* non-crystalline Si₀.₉₄Zr₀.₀₆O₀.₀₉₆N₁.₂₇: r²SCAN+rVV10 (remark: a learned potential made the glass; this method failed its lab check; its conductivities tend to be low) κAF at room temperature 1.35 W/(m·K), thermal diffusivity coefficient at room temperature 0.649 mm²/s